{"formula": "Ca2LaPd4Ga2", "sg": "C2/m", "xc": "r²SCAN", "nearest neighbours (Pd–Ga) [Å]": 2.57, "nearest neighbours (Ca–Pd) [Å]": 2.94, "nearest neighbours (La–Pd) [Å]": 3.13}
{"formula": "Ta2WTi3", "sg": "Amm2", "xc": "EAM (force field)", "shear modulus (Hill average) [GPa]": 57.25, "Young's modulus (Hill average) [GPa]": 153.4, "Poisson's ratio (Hill average)": 0.340, "longitudinal speed of sound in a polycrystal [km/s]": 4.649, "transverse speed of sound in a polycrystal [km/s]": 2.290, "elastic Debye temperature [K]": 295.0}
{"formula": "KLiRhF6", "sg": "P312", "case": "neutral H interstitial defect, 27-atom cell", "xc": "r²SCAN", "net spin moment of the cell [μB]": 2, "largest spin moment on one atom [μB]": 0.568}
{"formula": "B27 hafnium monoboride", "case": "neutral vacant B site, B-rich", "xc": "r²SCAN", "formation energy [eV]": 3.03}
{"formula": "Sc6GeSb2Te3", "sg": "C2/m", "xc": "r²SCAN", "absorption of a small sphere in water (400 to 700 nm) [μm²/μm³]": 13, "absorption of a small sphere in water (700 to 1350 nm) [μm²/μm³]": 5.8}
{"formula": "CuInZrSe2S", "sg": "Cmcm", "xc": "r²SCAN", "electron Frohlich coupling": 1.03, "electron polaron binding [meV]": 21, "electron polaron mass [m_e]": 0.50, "hole Frohlich coupling": 0.770, "hole polaron binding [meV]": 16, "hole polaron mass [m_e]": 0.28}
{"formula": "NiB (110) on a monoclinic HfO2 (111) substrate", "xc": "r2SCAN+rVV10", "shortest distance across [Å]": 1.88, "interface dipole [eV]": 0.73}
{"formula": "Nd2MgIrO6", "sg": "P21/c", "case": "193Ir Mössbauer spectrum", "xc": "r²SCAN", "isomer shift against Ir metal (Ir) [mm/s]": -1.03}
{"formula": "HfCuGe2", "sg": "P4/nmm", "xc": "PBEsol + spin-orbit coupling", "phonon energy below which half of the resistivity at 77 K lies [meV]": 15}
{"formula": "ZrMo2 (111) on a FePt (101) substrate", "xc": "r2SCAN+rVV10", "work of separation [J/m²]": 4.68, "shortest distance across [Å]": 2.70, "contact potential [eV]": -0.11}
{"formula": "Sn5Se7", "sg": "C2/m", "xc": "HSE06", "calculated band gap [eV]": 0.00}
{"formula": "Li4SeO5", "sg": "C2/c", "case": "vacant Li site, site 8f at 0.11 0.17 0.44, in the growth that favours it most", "xc": "r2SCAN with HSE06 band edges", "remark": "further charges may be stable", "formation energy with Fermi level at valence band top (charge +1) [eV]": 2.84, "formation energy with Fermi level at valence band top (charge 0) [eV]": 2.01, "formation energy with Fermi level at valence band top (charge -1) [eV]": 3.85}
{"formula": "Ba2AgAuAs2", "sg": "P-6m2", "xc": "r2SCAN+rVV10", "shear modulus [GPa]": 35.1, "Young's modulus [GPa]": 87.4, "Poisson ratio": 0.25, "density [g/cm³]": 7.44, "hydrostatic bulk modulus [GPa]": 55.2, "universal anisotropy index": 0.22}
{"formula": "Zr3Pt2AuAl3", "sg": "P-62m", "xc": "r²SCAN", "formation energy [eV per atom]": -0.97}
{"formula": "Ca3Mg4In4", "sg": "Immm", "xc": "r²SCAN", "interband ε2 (0.5 eV)": 50, "interband ε2 (0.75 eV)": 40, "interband ε2 (1 eV)": 24, "interband ε2 (1.25 eV)": 13, "interband ε2 (1.5 eV)": 22, "interband ε2 (2 eV)": 28}
{"formula": "C12H22Se2Si2", "sg": "P-1", "xc": "r2SCAN+rVV10", "electron mass (at 9° from the normal to the bc plane) [m_e]": 4.7, "electron mass (at 9° from b) [m_e]": 11, "electron mass (at 6° from the normal to the ab plane) [m_e]": 16}
{"formula": "Pd2ZnIn2", "sg": "P-3m1", "xc": "r²SCAN", "states at the Fermi level per eV per atom of its element (Pd 4d)": 0.16, "states at the Fermi level per eV per atom of its element (Zn 3d)": 0.008, "states at the Fermi level per eV per atom of its element (In 5s)": 0.065, "states at the Fermi level per eV per atom of its element (In 5p)": 0.35}
{"formula": "SrVO3 contact to β-Ga2O3 (100)", "xc": "r2SCAN with HSE06 band edges", "remark": "this method failed its lab check", "electron barrier [eV]": 0.93, "hole barrier [eV]": 3.25}
{"formula": "Ti4CoCu3", "sg": "I4mm", "case": "(100) surface, 6.4 Å film", "xc": "r²SCAN", "density of states within about 0.2 eV of the Fermi level [states/eV per atom]": 0.831}
{"formula": "Ge2MoO6(11-1)", "sg": "C2/c", "case": "terminated by O over Ge, from the bulk band edges", "xc": "HSE06", "surface electron affinity [eV]": 4.69}
{"formula": "C4H13Cl2N5O2", "sg": "C2/c", "xc": "r2SCAN + spin-orbit coupling", "r2SCAN gap with the coupling [eV]": 3.98}
{"formula": "Co2ZrGe2(100)", "sg": "I4/mmm", "case": "5.7 Å film", "xc": "r²SCAN", "mean distance to the nearest neighbour [Å]": 2.372, "distance between the film's outermost nuclei [Å]": 4.196, "shortest distance between two atoms [Å]": 2.212}
{"formula": "perovskite Ti3AlC", "case": "+1.2% biaxial strain in the (001) plane", "xc": "PBEsol", "lowest optical phonon at the zone centre (negative if imaginary) [cm⁻¹]": 220.2}
{"formula": "La3N2", "sg": "R-3m", "case": "on the lattice of Y3N2", "xc": "HSE06+D3(BJ)", "remark": "without LO-TO splitting", "highest zone-center phonon frequency [cm⁻¹]": 486}